{"formula": "Al18Ti2Mg3", "sg": "Fd-3m", "xc": "DFT-r2SCAN", "remark": "metallic, and in good metals electrons carry most of the heat", "B/G ratio": 1.56, "speed of longitudinal sound waves [km s⁻¹]": 7.64, "shear wave velocity [km s⁻¹]": 4.49, "vm [km s⁻¹]": 4.98, "θ_Debye [K]": 575, "amorphous limit of the lattice thermal conductivity [W/mK]": 1.4}
{"formula": "La8Ag2Sn", "sg": "C2/m", "xc": "DFT-r2SCAN", "C46 [GPa]": -1.8}
{"formula": "GaAuMg2Sr(100) surface", "sg": "I4mm", "case": "6.6-Å-thick slab", "xc": "DFT-HSE06", "remark": "doubtful: it includes the strain energy of another functional's geometry", "surface energy [J/m^2]": 0.83}
{"formula": "CoGeOSe", "sg": "Pca2_1", "xc": "DFT-r2SCAN", "magnitude of CQ(Ge) [MHz]": 54.8, "maximum germanium nuclear quadrupole resonance (NQR) frequency [MHz]": 8.78, "Vzz(O) [×10²¹ V/m²]": -8.74, "O-site field-gradient asymmetry parameter": 0.68, "magnitude of CQ(O) [MHz]": 5.41, "maximum oxygen nuclear quadrupole resonance (NQR) frequency [MHz]": 1.51}
{"formula": "Pd6Mg8Sc", "sg": "R-3", "xc": "DFT-r2SCAN", "distance between the nearest scandium and palladium atoms [Å]": 2.69, "distance between the nearest magnesium and palladium atoms [Å]": 2.70}
{"formula": "Mn(VO)2(PO4)2·4H2O", "sg": "I4/m", "xc": "r2SCAN+U", "P 3p electron count per atom (filled states)": 1.0, "occupied P 3p band center relative to the valence band maximum [eV]": -6.39, "O 2p electron count per atom (filled states)": 5.0, "occupied O 2p band center relative to the valence band maximum [eV]": -4.33}
{"formula": "KAs4O6Br", "sg": "P6/mmm", "xc": "DFT-HSE06", "calculated electronic band gap [eV]": 4.17}
{"formula": "Al6GaBN8", "sg": "P-4m2", "case": "+2% biaxial (001) strain at constant perpendicular cell length", "xc": "DFT-HSE06", "calculated Eg^dir [eV]": 4.332}
{"formula": "Ru3CuAl4", "sg": "P2/m", "xc": "MACE-MPA-0 (machine-learned potential)", "ΔHf [eV per atom]": -0.49}
{"formula": "Bi4Pt3Te2", "sg": "P31m", "xc": "r2SCAN+rVV10", "ε2^inter(3 eV)": 13, "ε2^inter(5 eV)": 5.9}
{"formula": "CsSiP2O7F", "sg": "P2_1", "xc": "DFT-r2SCAN", "remark": "without LO-TO splitting", "highest phonon wavenumber at q = 0 (without LO–TO splitting) [cm-1]": 1276}
{"formula": "Ni15O16", "sg": "R-3m", "xc": "r2SCAN+U", "ρλ along the worst axis [×10⁻¹⁶ Ω m²]": 79.6, "current spin polarization [%]": 100}
{"formula": "AgCu3Sc4", "sg": "P4/mmm", "xc": "DFT-r2SCAN", "remark": "metallic, and in good metals electrons carry most of the heat", "B/G ratio": 2.25, "speed of longitudinal sound waves [km s⁻¹]": 5.16, "shear wave velocity [km s⁻¹]": 2.72, "vm [km s⁻¹]": 3.05, "θ_Debye [K]": 348, "amorphous limit of the lattice thermal conductivity [W/mK]": 0.87}
{"formula": "C16H19NO3", "sg": "P-1", "xc": "r2SCAN+rVV10 shifted to the HSE06 gap", "n(0)": 1.69, "ε_inf": 2.84, "refractive index at 589 nm": 1.71, "long-wavelength birefringence": 0.180, "589 nm birefringence": 0.202, "Abbe number (νd)": 35}
{"formula": "I-42d CdGeAs2 (101) covered by P6_3/m Si3N4 (11-20)", "xc": "r2SCAN+rVV10", "interface separation energy [J/m^2]": 2.16, "minimum atom–atom distance between film and substrate [Å]": 1.87, "interface dipole [eV]": 0.929}
{"formula": "FeLa4Si", "sg": "P-1", "xc": "DFT-r2SCAN", "cell volume per atom [A^3/atom]": 29.5}